Calculations on AgScS2 (P3m1, no. 156) with SCAN yield a CBM effective mass of 0.92 m_e.

Calculations on Sr3Mg3SeTeS4 (C2, no. 5) with PBEsol (remark: doubtful) yield a CBM effective mass of 0.44 m_e.

Calculations on ScAgSe2 (P-3m1, no. 164) (+1.5% biaxial strain in the (10-10) plane) with mBEEF (remark: doubtful) yield a CBM effective mass of 0.52 m_e.

Calculations on SrC2O4·H2O (P-1, no. 2) with r2SCAN yield a CBM effective mass of 4.30 m_e.